Calculated properties

- CdPbO$_3$ (R-3, No. 148): DFT (PBEsol) unit-cell volume (hexagonal axes, Z = 6) 420.9 Å³, volume per atom 14.03 Å³
- Mo$_5$NiP$_2$ (P-4, No. 81): r2SCAN+rVV10 unit-cell volume 882.6 Å³, number of formula units Z 8
- La$_4$Al$_3$In (C2/m, No. 12): DFT (PBEsol) unit cell volume 420.1 Å³, number of atoms in the cell 16, volume per atom 26.25 Å³
- Cu$_2$AgSn$_3$Sb$_3$ (R3, No. 146): DFT-LDA conventional cell volume (hexagonal axes) 609.0 Å³, number of formula units Z 3